Calculated properties

GGA-PBEsol gives YCo2Cu3 (Cmmm) (remark: the magnetic order is undecided) a total magnetic moment of 0.00 μB/formula unit.
r²SCAN gives Sc5Mo2 (I4/mmm) (remark: the magnetic order is undecided) a total magnetic moment of 2.54 μB/formula unit.
HSE12s gives NpNi2Ge2 (I4/mmm) (remark: not the ground state) a total magnetic moment of 3.33 μB/formula unit.
r2SCAN+rVV10 gives AlSbSe4 (I222) a total magnetic moment of 0.00 μB/formula unit.
GGA-PBE predicts that TlF (I-43m) has a total magnetic moment of 0.00 μB/formula unit.
r²SCAN gives KLiFe2O4 (P-62c) a total magnetic moment of 0.00 μB/formula unit.
r2SCAN+rVV10 predicts that KLaSe2 (P63/mmc) has a total magnetic moment of 0.00 μB/formula unit.
r2SCAN+rVV10 gives NdPtI (P-3m1) (remark: 4f moments left out) a total magnetic moment of 0.00 μB/formula unit.
r2SCAN+rVV10 predicts that Zn2(Se2O4)(SeO3) (P1) has a total magnetic moment of 0.00 μB/formula unit.
r2SCAN+rVV10 gives TlLaTe4 (P4/nbm) a total magnetic moment of 0.00 μB/formula unit.
r2SCAN+rVV10 gives CdGaTe2I (Cm) a total magnetic moment of 0.00 μB/formula unit.
r2SCAN+rVV10 predicts that Ra7O4I6 (C2/m) has a total magnetic moment of 0.00 μB/formula unit.
r²SCAN predicts that Ti2CrMnIr2Al2 (P-4m2) has a total magnetic moment of 0.00 μB/formula unit.
r2SCAN+rVV10 predicts that CaCo2Si2 (I4/mmm) has a total magnetic moment of 0.00 μB/formula unit.
OFR2 predicts that CoNiCu3 (Imm2) (remark: another spin order may be lower) has a total magnetic moment of 2.02 μB/formula unit.
r²SCAN gives Cs2BrCl5 (P21/m) a total magnetic moment of 0.00 μB/formula unit.
revPBE predicts that YFeO3 (R3c) has a total magnetic moment of 0.00 μB/formula unit.
r²SCAN predicts that K3SeF (Pm-3m) has a total magnetic moment of 0.00 μB/formula unit.
r2SCAN+rVV10 gives YScSb2 (R-3m) a total magnetic moment of 0.00 μB/formula unit.
HSE gives Na2BeO2 (Ibam) a total magnetic moment of 0.00 μB/formula unit.
r²SCAN predicts that Hf2Nb3Al2Si2 (Pnma) has a total magnetic moment of 0.00 μB/formula unit.
r2SCAN+rVV10 predicts that K3USb3Se8 (R-3m) has a total magnetic moment of 0.00 μB/formula unit.
r2SCAN+rVV10 gives MnAuNbS4 (P3m1) (remark: the magnetic order is undecided) a total magnetic moment of 3.1 μB/formula unit.
r²SCAN gives Li2SO4·H2O (P21) a total magnetic moment of 0.00 μB/formula unit.